- RhNi2Pt2 [C2/m, #12]: PBEsol+DMFT electronic specific heat coefficient 33.810 mJ/(mol K²)
- Ni13In9 with Zn on 1 of 13 Ni sites: r2SCAN volume change vs. the unreacted elements -14.2 %, formation enthalpy -0.132 eV/atom, reaction energy for formation from competing phases 0.074 eV/atom
- Na3Ba(NO3)4 [R32, #155]: r2SCAN E_hull 72 meV/atom, atomization energy per atom 3.98 eV/atom, DOS(E_F) 0.27 per eV per atom, unenhanced Sommerfeld coefficient γ 12.6 mJ/(mol K²), volumetric mass density 2.78 g/cm^3
- RbLiSe [P4/nmm]: PBEsol min. optical phonon freq. at Γ (imag. as negative) 68.27 cm-1, directionally averaged linear coefficient of thermal expansion (CTE) at 300 K 28.61 ×10⁻⁶ K⁻¹, CTE perpendicular to c at 300 K 29.78 ×10⁻⁶ K⁻¹, linear thermal expansion coefficient parallel to the c axis at 300 K 26.28 ×10⁻⁶ K⁻¹, Grüneisen parameter at 300 K 1.355, Cp (300 K) 72.51 J/(mol K)
- V2IrN [R3m, #160]: r2SCAN E_hull 55 meV/atom, atomization energy per atom 6.24 eV/atom, DOS(E_F) 0.73 per eV per atom, unenhanced Sommerfeld coefficient γ 6.84 mJ/(mol K²), volumetric mass density 11.45 g/cm^3, spin-orbit-corrected formation energy per atom -0.927 eV/atom
- amorphous Al78Ti22 oxide: r2SCAN+rVV10 (remark: a learned potential made the glass) vibrational entropy at 300 K 1.67 k_B per atom, zero-point energy (ZPE) 87.3 meV/atom
- Mn11Pd21 [P4/mmm]: r2SCAN, quasi-harmonic to first order, at constant pressure, with the electrons' part, if any r2SCAN isobaric heat capacity at 300 K 794 J/(mol K)
- La2Pt [Pnma, #62]: r2SCAN E_hull 16 meV/atom, atomization energy per atom 5.41 eV/atom, DOS(E_F) 1.01 per eV per atom, unenhanced Sommerfeld coefficient γ 7.11 mJ/(mol K²), volumetric mass density 9.04 g/cm^3, spin-orbit-corrected formation energy per atom -0.890 eV/atom
- Sr3Al2Sb4 [C2/m]: r2SCAN+rVV10 E_hull 61 meV/atom, atomization energy per atom 3.55 eV/atom, DOS(E_F) 0.06 per eV per atom, unenhanced Sommerfeld coefficient γ 1.35 mJ/(mol K²), volumetric mass density 4.69 g/cm^3, spin-orbit-corrected formation energy per atom -0.832 eV/atom
- Sr3Al4Ge2 [P-62m, #189]: r2SCAN E_hull 94 meV/atom, atomization energy per atom 3.46 eV/atom, DOS(E_F) 0.36 per eV per atom, unenhanced Sommerfeld coefficient γ 7.56 mJ/(mol K²), volumetric mass density 3.96 g/cm^3
- ScZrZnIn [Pmmm, #47]: r2SCAN E_hull 48 meV/atom, atomization energy per atom 3.79 eV/atom, DOS(E_F) 0.43 per eV per atom, unenhanced Sommerfeld coefficient γ 4.00 mJ/(mol K²), volumetric mass density 6.45 g/cm^3
- AgBiAuTe3 [P2_1/m, #11]: r2SCAN+rVV10 E_hull 70 meV/atom, atomization energy per atom 2.93 eV/atom, DOS(E_F) 0.43 per eV per atom, unenhanced Sommerfeld coefficient γ 6.06 mJ/(mol K²), volumetric mass density 8.67 g/cm^3, spin-orbit-corrected formation energy per atom -0.062 eV/atom
- TbCu4Ag [F-43m, #216]: r2SCAN E_hull 0.0 meV/atom, DOS(E_F) 0.54 per eV per atom, unenhanced Sommerfeld coefficient γ 7.62 mJ/(mol K²), volumetric mass density 9.74 g/cm^3
- IrPt2Zn6 [C2/m]: r2SCAN E_hull 76 meV/atom, atomization energy per atom 3.40 eV/atom, DOS(E_F) 0.23 per eV per atom, unenhanced Sommerfeld coefficient γ 4.86 mJ/(mol K²), volumetric mass density 12.81 g/cm^3, spin-orbit-corrected formation energy per atom -0.351 eV/atom
- Y3Pt4Ge6 [P2_1/m, #11]: r2SCAN E_hull 0.0 meV/atom, atomization energy per atom 5.43 eV/atom, DOS(E_F) 0.34 per eV per atom, unenhanced Sommerfeld coefficient γ 10.4 mJ/(mol K²), volumetric mass density 9.96 g/cm^3, spin-orbit-corrected formation energy per atom -0.934 eV/atom
- KNa4LiAl2F12 [R3, #146]: a learned potential, harmonic, on a structure that the potential relaxed and DFT didn't ω_upper/ω_lower of the lowest phonon gap (MLIP, 1 if none) 1.17, zero-point energy from a machine-learned potential 54.3 meV/atom, vibrational entropy at 298 K by a learned potential 470 J/(mol K)
- LiTi3Te6 [P-3m1, #164]: PBEsol+DMFT at 600 K with a fixed double counting share of the density of states projected onto magnetic ions at the poorer gap edge in dynamical mean-field theory (0 if there is no gap or a wide band sets it) 0.00 %, electronic heat capacity coefficient by DMFT 17 mJ/(mol K²)
- Cu3TaTe2Se2 [Cmm2]: r2SCAN+rVV10 50 K vibrational entropy 43.2 J/(mol K), 100 K vibrational entropy 116.8 J/(mol K), 200 K vibrational entropy 229.6 J/(mol K), 298 K vibrational entropy 304.0 J/(mol K), 600 K vibrational entropy 440.0 J/(mol K), 1000 K vibrational entropy 541.6 J/(mol K)
- Pd2Ag5 [C2/m, #12]: r2SCAN E_hull 0.0 meV/atom, atomization energy per atom 3.30 eV/atom, DOS(E_F) 0.25 per eV per atom, unenhanced Sommerfeld coefficient γ 4.20 mJ/(mol K²), volumetric mass density 10.82 g/cm^3
- a-Si34.3Ca3O45.2N17.6: r2SCAN+rVV10 (remark: a learned potential made the glass) vibrational entropy at 300 K 1.58 k_B per atom, zero-point energy (ZPE) 104 meV/atom
- V3MoSi2 [Fmm2, #42], using the Ta3MoSi2 cell parameters: PBEsol+DMFT electronic specific heat coefficient 30.516 mJ/(mol K²)
- La2OSe2 [Pnma, #62]: r2SCAN+rVV10 50 K vibrational entropy 22.5 J/(mol K), 100 K vibrational entropy 65.5 J/(mol K), 200 K vibrational entropy 132.0 J/(mol K), 298 K vibrational entropy 177.0 J/(mol K), 600 K vibrational entropy 261.0 J/(mol K), 1000 K vibrational entropy 324.0 J/(mol K)
- WAlSi [Fdd2]: r2SCAN E_hull 21 meV/atom, atomization energy per atom 5.64 eV/atom, DOS(E_F) 0.42 per eV per atom, unenhanced Sommerfeld coefficient γ 2.97 mJ/(mol K²), volumetric mass density 9.33 g/cm^3, spin-orbit-corrected formation energy per atom -0.213 eV/atom
- K2Ni4Te3Se [Amm2, #38]: PBEsol+DMFT electronic specific heat coefficient 33.02 mJ/(mol K²)
- HfRu2Al [R-3m, #166]: PBEsol+DMFT electronic specific heat coefficient 9.084 mJ/(mol K²)
- BaDy2MnO5 [Pnma, #62]: r2SCAN+U 50 K vibrational entropy 19.8 J/(mol K), 100 K vibrational entropy 65.7 J/(mol K), 200 K vibrational entropy 154.8 J/(mol K), 298 K vibrational entropy 225.9 J/(mol K), 600 K vibrational entropy 368.1 J/(mol K), 1000 K vibrational entropy 479.7 J/(mol K)
- a-Si0.582B0.418:H (21 at.% H, density 2.183 g/cm³): r2SCAN+rVV10 (remark: a learned potential made the glass) vibrational entropy at 300 K 1.54 k_B per atom, zero-point energy (ZPE) 120 meV/atom
- TiNb2Al [P4_2/mmc, #131]: PBEsol+DMFT electronic specific heat coefficient 14.468 mJ/(mol K²)
- L10 NiPd: PBEsol+DMFT electronic specific heat coefficient 32.54 mJ/(mol K²)
- PtCu5 [Cmmm, #65]: r2SCAN E_hull 7 meV/atom, atomization energy per atom 4.30 eV/atom, DOS(E_F) 0.28 per eV per atom, unenhanced Sommerfeld coefficient γ 3.96 mJ/(mol K²), volumetric mass density 11.67 g/cm^3, spin-orbit-corrected formation energy per atom -0.097 eV/atom
- CaRu2Ni3 [P6/mmm, #191]: PBEsol+DMFT electronic specific heat coefficient 58.518 mJ/(mol K²)
- CsSbS2 [P2_1/c, #14]: r2SCAN+rVV10 heat capacity at constant volume (50 K) 48.4 J/(mol K), heat capacity at constant volume (100 K) 71.6 J/(mol K), heat capacity at constant volume (200 K) 89.2 J/(mol K), heat capacity at constant volume (298 K) 94.4 J/(mol K), heat capacity at constant volume (600 K) 98.4 J/(mol K), heat capacity at constant volume (1000 K) 99.2 J/(mol K)